formula	space group	theory	result
Sr3AlO	Pm-3m	r²SCAN	bulk modulus 43 GPa
trigonal Ti6O(10-10)/tetragonal K2PdCl4(001) junction	-	r²SCAN+rVV10	shortest distance across 2.34 Å; interface dipole 1.07 eV